First-principles data

With r2SCAN, we obtain for tetragonal KLaTiO₄ (potassium lanthanum titanium oxide) (space group P4/nmm, #129) a magnetic moment of 0.00 μB/atom.
Calculations on rhombohedral Cl₃GeRb (space group R3c, #161) with r2SCAN+rVV10 yield a magnetic moment of 0.00 μB/atom.